Q: What does HSEsol give for NaMgAsO₄ (space group I-4)?
A: The cell volume V is 210.4 Å³ and the number of atoms in the cell is 14.